Computed values

| formula | space group | functional | remark | net moment [μB/formula unit] |
|---|---|---|---|---|
| monoclinic Ba3Zn2As4 | C2/m | r²SCAN+rVV10 | - | 0.00 |
| Ru3B | P6322 | r2SCAN | - | 0.00 |
| monoclinic GaTa2Te2 | C2/m | r2SCAN | - | 0.00 |
| tetragonal PrAuAl3 | I4mm | HSE06 | another spin order may be lower | 2.07 |
| trigonal Li2ReI6 | P-31m | PBEsol+SOC | not the ground state | 2.81 |
| monoclinic Na3VF6 | C2/m | r²SCAN+U | the magnetic order is undecided | 2.0 |
| rhombohedral Sr24Ca7MnO32 | R3m | PBE0 | the magnetic order is undecided | 5.00 |
| cubic Ni6PtO8 | Fm-3m | r²SCAN+U+rVV10 | - | 0.00 |
| tetragonal BaMn2Ge2 | I4/mmm | r²SCAN+rVV10 | - | 0.00 |
| orthorhombic BaVO3Cl | Pnma | r2SCAN | - | 0.00 |
| RbKPdP2 | Cmcm | r²SCAN+rVV10 | - | 0.00 |
| rhombohedral NaMoO2 | R-3m | r2SCAN | - | 0.00 |
| hexagonal LaFe3Si2 | P6/mmm | PBE | not the ground state | 3.44 |
| cubic Hg7Cd24TcTe32 | P-43m | r²SCAN+rVV10 | - | 0.00 |
| SrZn2Sb2 | Pnma | r2SCAN | - | 0.00 |
| monoclinic KCoIrSe3 | P21/m | r2SCAN | - | 0.00 |
| tetragonal Fe2NiSi | P4/mmm | LDA | - | 3.99 |
| SrMgSi | P4/nmm | rev-vdW-DF2 | - | 0.00 |
| Eu3S4 | I-43d | r²SCAN+D3 | - | 19.00 |
| cubic Ca2SiO4 | Fd-3m | r2SCAN | - | 0.00 |
| Ni3Pd | P63/mmc | r2SCAN | - | 2.57 |
| rhombohedral W2SeS3 | R3m | r²SCAN+rVV10 | - | 0.00 |
| Y3NiO6 | P-1 | r²SCAN+U | - | 0.00 |
| KZn4SbO7 | P63mc | r2SCAN | - | 0.00 |